First-principles data

Q: What does r²SCAN+rVV10 give for NaSbBr4 (C2/c)?
A: The electron m* at 2° relative to the a–b plane normal is 0.62 m0, the electron mass 2° off the a-axis is 2.9 m0 and the conduction-band effective mass along b is 3.5 m0.

Q: What does r²SCAN+rVV10 give for LuTeAt (Pmmn, orthorhombic)?
A: The energy above hull (E_hull) is 2 meV atom⁻¹, the mass per unit volume is 7.56 g cm⁻³ and the formation energy per atom including spin-orbit coupling is -1.340 eV per atom.

Q: What does DFT (r2SCAN) give for orthorhombic Gd2TiO5 (T = 300 K)?
A: The κL,a is 1.9 W/mK, the κ_lat (b axis) is 2.9 W/mK and the lattice thermal conductivity along the c axis is 1.9 W/mK.

Task: estimate the DFT (LDA) result for PbSn2ZnSe4 (P4mm, tetragonal).
Answer: electronic DOS in a window of about ±0.2 eV centered on the Fermi energy 0.097 states/eV per atom

Q: What does hybrid DFT (HSE06) give for Rb4PaNp3S8 (R-3m, rhombohedral)?
A: The calculated spin-resolved band gap (one channel) is 3.78 eV.

Q: What does DFT (r2SCAN) give for Zn4SSe2Te (I-42m) (-3% uniaxial strain along [001])?
A: The frequency of the lowest Γ-point optical mode (negative values denote imaginary frequencies) is 70.57 cm⁻¹, the one-third of the trace of the high-frequency dielectric tensor is 6.598 and the directionally averaged long-wavelength refractive index is 2.569.

Task: estimate the r²SCAN+rVV10 with HSE06 band edges result for Fe on Cd's site in HgCd2S3 (Cmc21) (in the growth that favours it most) (remark: further charges may be stable).
Answer: formation energy E_f of the defect with charge +1 for a Fermi level at the top of the valence band -0.68 eV, formation energy E_f of the defect with charge 0 for a Fermi level at the top of the valence band 0.38 eV and formation energy E_f of the defect with charge -1 for a Fermi level at the top of the valence band 2.65 eV

Task: estimate the r²SCAN+rVV10 with HSE06 band edges result for I4/mmm Sr3Ti2O7(001) on P63/mmc Al5C3N(0001).
Answer: valence band step from the substrate to the film -2.36 eV and conduction band step from the substrate to the film -1.21 eV